Calculated properties

tetragonal Fe-Mn-Al compound Fe2MnAl (I4/mmm) by r2SCAN → volume 13 Å³ per atom
antiperovskite Sr3NSb (Pm-3m) by LDA → volume 26 Å³ per atom